Sr2Au3Bi in Pmmn, no spin by r2SCAN → theoretical density 9.78 g/cm3, crystal binding energy relative to isolated atoms 3.47 eV atom⁻¹, N(EF) 0.302 per eV per atom